First-principles data

[r2SCAN+U] AgZnNi2F8 (space group C2/m): minimum Ni–F interatomic distance = 1.95 Å, minimum Zn–F interatomic distance = 1.96 Å, minimum Ag–F interatomic distance = 2.11 Å
[r2SCAN+rVV10] KCu2IBrCl (space group P21/m): minimum Cu–Cl interatomic distance = 2.37 Å, minimum Cu–Br interatomic distance = 2.48 Å, minimum Cu–I interatomic distance = 2.66 Å, minimum K–Cl interatomic distance = 3.14 Å
[r2SCAN+rVV10] ErMg(110)/AlB2-type YSi2(10-10), fit 4: ideal work of separation = 2.33 J m-2, smallest cross-interface atomic separation = 2.59 Å, work function difference (film minus the substrate) = -0.743 eV
[r²SCAN] ordered Hf0.75Zr0.125Ti0.125(0001) (space group P-6m2): surface energy = 1.92 J m-2
[r²SCAN] CsLiPdF6 (space group P312): formation energy = -2.30 eV atom⁻¹
[r²SCAN] Ca5Sb3–4H-SiC(0001) interface: energy per unit interface area = 1.88 J m-2
[r²SCAN] Ba2Nb15O32(10-17) (space group R-3) (remark: perhaps lowered by a distortion): surface energy = 1.23 J m-2
[derived from the Bethe-Salpeter equation (on r2SCAN's bands, from G0W0's gap), with any spin-orbit correction] K2TiSi3O9 (space group R3): spin-orbit-corrected transition energy of the lowest dipole-allowed exciton = 4.62 eV
[GGA-PBEsol] Rh3Cu4Ni (space group Cmmm): formation energy = 0.14 eV atom⁻¹
[r²SCAN] CaAuCd (space group Pnma): bare conduction-electron plasma energy E_p = 4.50 eV, minimum unscreened plasma energy over polarizations = 4.18 eV, ħω of the lowest plasmon = 8.11 eV, plasmonic figure of merit −ε′/ε″ at 633 nm = 0.32, α_s (opaque sample) = 33 %, T_lum (film thickness 10 nm) = 27 %
[HSE] a-La2O3, Ti interstitial (Ti_i), average over sites (remark: this method failed its lab check; a learned potential made the glass; only 1 of 5 sites gave a value): effective U for charge state +1 = 0.42 eV
[GGA-PBEsol] Cu5Al (space group P-62m): electronic density of states near the Fermi level (within about 0.4 eV) = 0.287 states/eV per atom
[r²SCAN] La2Pd2Sn (space group Immm): K_0 = 81 GPa
[r²SCAN] 2H-Au(11-20), 5.7 Å thin film: average nearest-neighbor distance ⟨d_NN⟩ = 2.691 Å, z_max − z_min of the slab's atomic positions = 3.923 Å, shortest interatomic contact = 2.691 Å
[HSE] K2Cd2TeO6 (space group C2/m): theoretical E_g = 3.36 eV
[r2SCAN shifted to the HSE06 gap] Gd2MgTiO6 (space group P21/c): refractive index at 589 nm at 18° to the c axis = 2.11, RI at 589 nm (along b) = 2.15, index of refraction at 589 nm along a principal axis tilted 16° from a = 2.15
[r²SCAN] Mg2V2O7 (space group C2/m) (remark: without LO-TO splitting): top zone-centre optical mode = 932 cm⁻¹
[GGA-PBEsol] Na3Li3H4At2 (space group C222): K_0 = 23 GPa
[r2SCAN+rVV10] CsAlP2Se3S4 (space group C2): formation energy = -0.69 eV atom⁻¹
[r2SCAN+rVV10] Cd(NH3)2F2 (space group C2/m): minimum N–H interatomic distance = 1.01 Å, minimum H–F interatomic distance = 1.86 Å, minimum Cd–N interatomic distance = 2.25 Å
[MACE-MPA-0 (machine-learned potential)] In7P4Sb3 (space group R3m): second-order elastic constant C44 = 16.22 GPa, Poisson's ratio from the Hill-averaged bulk and shear moduli = 0.332, empirical-model Hv = 2.894 GPa, polycrystalline longitudinal sound velocity = 3.890 km/s, polycrystalline transverse sound velocity = 1.951 km/s, Debye temperature derived from elastic moduli = 208.6 K
[r2SCAN with HSE06 band edges] Cu3VTe3S (space group R3m), H interstitial (H_i), at the defect's most favorable μ limit: energy of defect formation with the Fermi level at the gap centre = 1.93 eV
[r2SCAN+rVV10] LiTc2Br8 (space group P1): average partial charge on lithium by Bader partitioning = 0.90 e, average partial charge on technetium by Bader partitioning = 1.29 e, average partial charge on bromine by Bader partitioning = -0.43 e
[r²SCAN] LaAg(SO4)2 (space group P-3m1): energy above the hull (EAH) = 45 meV/atom, cohesive energy (E_coh) = 4.87 eV atom⁻¹, density ρ = 4.04 g cm⁻³